Computed values

At the r2SCAN level, CaSbF$_5$ [Cc] shows a single-crystal elastic constant C44 of 18.2 GPa, a single-crystal elastic constant C55 of 24.5 GPa, a single-crystal elastic constant C66 of 2.1 GPa, a single-crystal elastic constant C15 of 20.6 GPa, a single-crystal elastic constant C25 of -11.1 GPa and a single-crystal elastic constant C35 of -4.8 GPa. At the r2SCAN level, Cs$_6$Ba$_2$CaI$_{12}$ [R$\bar{3}$] shows a modulus of rigidity of 5 GPa and an elastic modulus of 14 GPa. At the HSE06 + spin-orbit coupling level, hole transport in Mg$_5$Pd$_{10}$Si$_{16}$ [F$\bar{4}$3m] shows a thermoelectric power (TEP) at room temperature with doping of 1e+18 per cubic centimetre of -77 uV/K, a thermoelectric power (TEP) at room temperature with doping of 1e+19 per cubic centimetre of -77 uV/K, a thermoelectric power (TEP) at room temperature with doping of 1e+20 per cubic centimetre of -76 uV/K and a thermoelectric power (TEP) at room temperature with doping of 1e+21 per cubic centimetre of 50 uV/K. According to r2SCAN, Y$_5$Si$_4$ [Pnma] has an average phonon frequency of the Y atoms of 134 cm⁻¹ and an average phonon frequency of the Si atoms of 243 cm⁻¹. At the HSE06 level, MgCd3S3Se [Fmm2] shows a calculated VBM–CBM gap of 0.84 eV. According to r2SCAN, a dilute S solute in Ba2ZrRuO6 [Fm-3m] (remark: it replaces Zr; with a chemical potential of -9.59 eV for the replaced atom) has an enthalpy of solution from the pure element of -0.58 eV. According to r2SCAN, Ca2Pd4GeSi3 [P-4m2] has a hyperbolic bandwidth of 0.00 eV and an average interband contribution to Im(ε) in the 800–2500 nm range of 40. At the PET-OMAD-S (machine-learned potential) level, TiV$_5$Al$_2$C$_4$ [P3m1] shows a min. optical phonon freq. at Γ (imag. as negative) of 79.37 cm⁻¹. At the r2SCAN level, a Ba$_3$Cu$_2$O$_5$(112) slab [Immm] (top layer BaO, then Cu, from the bulk band edges) shows a surface electron affinity χ of 2.22 eV. At the r2SCAN level, CsRbK$_2$Au$_2$Sb$_2$ [Pm] (-0.5% (001) biaxial strain) shows a min. optical phonon freq. at Γ (imag. as negative) of 33.23 cm⁻¹, an average ε$_∞$ of 6.577 and a n$_{avg}$ (long-wavelength limit, mean over directions) of 2.565. At the PET-MAD-S 1.6 (machine-learned potential) level, Ge$_4$RuP$_4$ [P1] (-3% (001) biaxial strain) shows a min. optical phonon freq. at Γ (imag. as negative) of 131.8 cm⁻¹. At the MS-B86bl level, Ga$_3$As$_2$Se [P$\bar{3}$m1] shows a V/N of 19.4 Å^3/atom.